First-principles data

rhombohedral K$_2$Ti(IO$_3$)$_6$ in R$\bar{3}$ | r2SCAN | mean K Bader volume 19.8 Å³ | mean Ti Bader volume 6.9 Å³ | mean I Bader volume 16.3 Å³ | mean O Bader volume 15.3 Å³
tetragonal YAu$_2$Ge$_2$ in I4/mmm, under 9 GPa | TM | atomic volume 18.0 A^3/atom
BaRuF6 in P-1 | r2SCAN | B$_0$ 42 GPa
tetragonal lanthanum oxyselenide (La$_2$O$_2$Se) in I4/mmm | r2SCAN | mean La Bader volume 20.1 Å³ | mean O Bader volume 13.4 Å³ | mean Se Bader volume 36.5 Å³
wurtzite aluminum arsenide in P6$_3$mc | evGW0 from r2SCAN | minimum vertical QP gap in eigenvalue-only self-consistent GW with fixed W (evGW0) 3.02 eV [expt.: AlAs (phase not stated): smallest direct gap 3.05 eV (4 K)]
amorphous As42Ge13Te25Se20 | r2SCAN+rVV10 (remark: a learned potential made the glass) | average BEC of As 0.56 e | average BEC of Ge 2.17 e | average BEC of Se -1.67 e | average BEC of Te -0.83 e
BeCu2SnSeS3 in P1, at 10 GPa | HSE06 | computed smallest direct gap 1.955 eV
monoclinic C$_{14}$H$_{19}$NO$_2$ in P2$_1$ | r2SCAN+rVV10 | n-type DOS effective mass 11 m0 | effective density of states at the conduction band edge at 300 K 9e+20 per cm³ | ΔE to next CB 0.00 eV | hole eff. mass 16 m0 | hole DOS mass m$_{dh}$ 12 m0 | N$_v$ at 300 K 1.1e+21 per cm³
monoclinic Sr$_2$TmTaO$_6$ in P2$_1$/c, 300 K | r2SCAN | κ$_L$ 3.4 W/(m·K) | phonon thermal conductivity of the isotopically pure crystal 3.4 W/(m·K) | polycrystalline lattice thermal conductivity (100 nm grain size) 2.6 W/(m·K) | phonon thermal diffusivity 1.4 mm²/s | C$_V$ per unit volume 2.45 MJ/(m³ K) | heat-capacity-weighted anharmonic phonon linewidth as a percentage of frequency 2.9
InAs/Al0.125Ga0.875As0.1875Sb0.8125 on InAs(001) | HSE06 + SOC | conduction band offset ΔE$_c$ (positive if lower in InAs) 0.758 eV | valence band offset ΔE$_v$ (positive if lower in Al$_{0.125}$Ga$_{0.875}$As$_{0.1875}$Sb$_{0.8125}$) -0.468 eV | computed E$_g$(InAs) 0.300 eV | computed E$_g$(Al$_{0.125}$Ga$_{0.875}$As$_{0.1875}$Sb$_{0.8125}$) 0.590 eV
triclinic Fe$_2$NbV$_3$(PO$_4$)$_6$ in P1 | r2SCAN+U | hole mass 19° off the ab-plane normal 20 m0 | valence-band hole effective mass at an angle of 5° to a 47 m0
cubic Sr$_6$TiO$_8$ in Fm$\bar{3}$m | r2SCAN | B$_0$ 98 GPa
rhombohedral ordered IrPTe$_{0.75}$S$_{0.25}$ in R3, -3% equibiaxial strain in (0001) | HSE06 | computed energy band gap 1.36 eV
rhombohedral HfNb$_3$O$_6$ in R$\bar{3}$ | r2SCAN + SOC (remark: The undoped crystal's own electrons and holes change the coefficient by 10 μV/K or more up to 10¹⁸ per cm³ at 900 K, and the second set's often at heavier doping and lower temperature too. Those values hang on the gap, and on giving electrons and holes the same relaxation time. r2SCAN usually makes a gap too narrow. HSE06 gives these bands a gap of 2.00 eV) | intrinsic Seebeck coefficient along the a axis at 900 K 367 uV/K | intrinsic S$_{cc}$(900 K) -24 uV/K
tetragonal NbP(101)/monoclinic Pb$_2$O$_3$(10$\bar{1}$) | r2SCAN+rVV10 (remark: this method failed a lab check: work of separation) | ideal work of separation 3.50 J/m²
tetragonal La$_{10}$Ga$_5$Cl$_4$ in I4/mcm | r2SCAN+rVV10 | B$_0$ 48 GPa